r2SCAN meta-GGA run on VPt6In (P4/mmm) (remark: metallic, and in good metals electrons carry most of the heat) finished: bulk over shear modulus = 2.76, longitudinal sound speed = 4.40 km/s, transverse sound speed = 2.17 km/s, mean sound speed = 2.44 km/s, Debye temperature = 292 K, minimum lattice thermal conductivity = 0.78 W/(m K)
r²SCAN+U run on Bi2MnIrO8 (Cmmm) (remark: metallic, and in good metals electrons carry most of the heat) finished: bulk over shear modulus = 1.99, longitudinal sound speed = 4.99 km/s, transverse sound speed = 2.74 km/s, mean sound speed = 3.05 km/s, Debye temperature = 389 K, minimum lattice thermal conductivity = 1.1 W/(m K)
r2SCAN meta-GGA run on CaIrPdGa₂ (P4/nmm) (remark: metallic, and in good metals electrons carry most of the heat) finished: bulk over shear modulus = 4.14, longitudinal sound speed = 4.19 km/s, transverse sound speed = 1.79 km/s, mean sound speed = 2.02 km/s, Debye temperature = 228 K, minimum lattice thermal conductivity = 0.62 W/(m K)
r2SCAN meta-GGA run on L12 TbTl₃ (remark: metallic, and in good metals electrons carry most of the heat) finished: bulk over shear modulus = 3.00, longitudinal sound speed = 2.57 km/s, transverse sound speed = 1.24 km/s, mean sound speed = 1.39 km/s, Debye temperature = 139 K, minimum lattice thermal conductivity = 0.32 W/(m K)
r²SCAN+U run on Ba₂LaFe₃O₉ (P3̄m1) finished: bulk over shear modulus = 1.76, longitudinal sound speed = 6.61 km/s, transverse sound speed = 3.76 km/s, mean sound speed = 4.18 km/s, Debye temperature = 540 K, minimum lattice thermal conductivity = 1.5 W/(m K)
r2SCAN meta-GGA run on Sr₃Mg (P4/mmm) (remark: metallic, and in good metals electrons carry most of the heat) finished: bulk over shear modulus = 1.69, longitudinal sound speed = 3.23 km/s, transverse sound speed = 1.86 km/s, mean sound speed = 2.07 km/s, Debye temperature = 171 K, minimum lattice thermal conductivity = 0.30 W/(m K)
r2SCAN meta-GGA run on LaAu₃Al₄ (P4/mmm) (remark: metallic, and in good metals electrons carry most of the heat) finished: bulk over shear modulus = 2.69, longitudinal sound speed = 4.29 km/s, transverse sound speed = 2.14 km/s, mean sound speed = 2.40 km/s, Debye temperature = 264 K, minimum lattice thermal conductivity = 0.65 W/(m K)
r2SCAN meta-GGA run on ordered Ga₀.₇₅Al₀.₂₅P (P4̄3m) finished: bulk over shear modulus = 1.58, longitudinal sound speed = 6.66 km/s, transverse sound speed = 3.91 km/s, mean sound speed = 4.33 km/s, Debye temperature = 472 K, minimum lattice thermal conductivity = 1.1 W/(m K)
r2SCAN meta-GGA run on Hf5TiN5 (C2/m) (remark: metallic, and in good metals electrons carry most of the heat) finished: bulk over shear modulus = 1.78, longitudinal sound speed = 5.89 km/s, transverse sound speed = 3.34 km/s, mean sound speed = 3.71 km/s, Debye temperature = 480 K, minimum lattice thermal conductivity = 1.3 W/(m K)
r2SCAN meta-GGA run on ZrRuSi (P6̄2m) (remark: metallic, and in good metals electrons carry most of the heat) finished: bulk over shear modulus = 1.88, longitudinal sound speed = 6.72 km/s, transverse sound speed = 3.75 km/s, mean sound speed = 4.17 km/s, Debye temperature = 495 K, minimum lattice thermal conductivity = 1.3 W/(m K)
r2SCAN meta-GGA run on Ni₃InSnS₂ (R3̄m) (remark: metallic, and in good metals electrons carry most of the heat) finished: bulk over shear modulus = 2.17, longitudinal sound speed = 4.33 km/s, transverse sound speed = 2.31 km/s, mean sound speed = 2.58 km/s, Debye temperature = 304 K, minimum lattice thermal conductivity = 0.78 W/(m K)
r2SCAN meta-GGA run on Er₂Fe₂Si₂C (C2/m) (remark: metallic, and in good metals electrons carry most of the heat) finished: bulk over shear modulus = 1.38, longitudinal sound speed = 5.25 km/s, transverse sound speed = 3.19 km/s, mean sound speed = 3.52 km/s, Debye temperature = 423 K, minimum lattice thermal conductivity = 1.1 W/(m K)
r2SCAN meta-GGA run on ScPt₂Al (Fm3̄m) (remark: metallic, and in good metals electrons carry most of the heat) finished: bulk over shear modulus = 12.0, longitudinal sound speed = 3.96 km/s, transverse sound speed = 1.09 km/s, mean sound speed = 1.24 km/s, Debye temperature = 146 K, minimum lattice thermal conductivity = 0.54 W/(m K)
r2SCAN meta-GGA run on LaRh₂Pt (R3̄m) (remark: metallic, and in good metals electrons carry most of the heat) finished: bulk over shear modulus = 2.77, longitudinal sound speed = 4.48 km/s, transverse sound speed = 2.21 km/s, mean sound speed = 2.48 km/s, Debye temperature = 280 K, minimum lattice thermal conductivity = 0.71 W/(m K)
r²SCAN+rVV10 run on Rb₂AgVSe₄ (Fddd) finished: bulk over shear modulus = 2.36, longitudinal sound speed = 2.65 km/s, transverse sound speed = 1.38 km/s, mean sound speed = 1.54 km/s, Debye temperature = 148 K, minimum lattice thermal conductivity = 0.31 W/(m K)
r2SCAN meta-GGA run on Pr₅Ni₆In₁₁ (Cmmm) (remark: metallic, and in good metals electrons carry most of the heat) finished: bulk over shear modulus = 1.92, longitudinal sound speed = 4.16 km/s, transverse sound speed = 2.31 km/s, mean sound speed = 2.57 km/s, Debye temperature = 275 K, minimum lattice thermal conductivity = 0.63 W/(m K)
r2SCAN meta-GGA run on La2ZrIrAs2O2 (P-4m2) (remark: metallic, and in good metals electrons carry most of the heat) finished: bulk over shear modulus = 2.23, longitudinal sound speed = 4.39 km/s, transverse sound speed = 2.33 km/s, mean sound speed = 2.60 km/s, Debye temperature = 288 K, minimum lattice thermal conductivity = 0.69 W/(m K)
r2SCAN meta-GGA run on B2 ErMg (remark: metallic, and in good metals electrons carry most of the heat) finished: bulk over shear modulus = 1.78, longitudinal sound speed = 3.67 km/s, transverse sound speed = 2.08 km/s, mean sound speed = 2.32 km/s, Debye temperature = 231 K, minimum lattice thermal conductivity = 0.49 W/(m K)
r²SCAN+U run on SrFeF5 (P21/c) finished: bulk over shear modulus = 2.07, longitudinal sound speed = 4.97 km/s, transverse sound speed = 2.69 km/s, mean sound speed = 3.01 km/s, Debye temperature = 377 K, minimum lattice thermal conductivity = 1.0 W/(m K)
r2SCAN meta-GGA run on Y₂NiSi₂ (C2/m) (remark: metallic, and in good metals electrons carry most of the heat) finished: bulk over shear modulus = 1.51, longitudinal sound speed = 6.15 km/s, transverse sound speed = 3.65 km/s, mean sound speed = 4.04 km/s, Debye temperature = 451 K, minimum lattice thermal conductivity = 1.1 W/(m K)
r2SCAN meta-GGA run on ZrMnZn11 (C2/m) (remark: metallic, and in good metals electrons carry most of the heat) finished: bulk over shear modulus = 1.72, longitudinal sound speed = 4.95 km/s, transverse sound speed = 2.84 km/s, mean sound speed = 3.15 km/s, Debye temperature = 383 K, minimum lattice thermal conductivity = 0.99 W/(m K)
r2SCAN meta-GGA run on La₃MnAl₃Sn₂ (P6̄2m) (remark: metallic, and in good metals electrons carry most of the heat) finished: bulk over shear modulus = 1.55, longitudinal sound speed = 4.53 km/s, transverse sound speed = 2.66 km/s, mean sound speed = 2.95 km/s, Debye temperature = 300 K, minimum lattice thermal conductivity = 0.64 W/(m K)
r²SCAN+rVV10 run on BaPd₂As (I4₁/amd) (remark: metallic, and in good metals electrons carry most of the heat) finished: bulk over shear modulus = 4.12, longitudinal sound speed = 3.82 km/s, transverse sound speed = 1.63 km/s, mean sound speed = 1.85 km/s, Debye temperature = 183 K, minimum lattice thermal conductivity = 0.44 W/(m K)
r2SCAN meta-GGA run on Zr₅Sn₃Si (P6₃/mcm) (remark: metallic, and in good metals electrons carry most of the heat) finished: bulk over shear modulus = 1.48, longitudinal sound speed = 5.53 km/s, transverse sound speed = 3.30 km/s, mean sound speed = 3.65 km/s, Debye temperature = 392 K, minimum lattice thermal conductivity = 0.88 W/(m K)